formula, space group, functional, result
V₂CrTe₄, "C2/m, No. 12", PBEsol, volume 21.1 Å³ per atom
SnInHf₄C₂, "P6̄m2, No. 187", r2SCAN, bulk modulus 144 GPa